Simulation summary

Pb3Mg on amorphous SiO2
functional: r²SCAN with HSE06 band edges
remark: a learned potential made the glass; doubtful
Φ_Bp: 5.509 eV

a-Si₀.₇Ca₀.₃O₁.₇/4H-SiC stack
functional: r²SCAN with hybrid band edges
remark: a learned potential made the glass
valence-band offset (4H-SiC minus Si₀.₇Ca₀.₃O₁.₇): 2.509 eV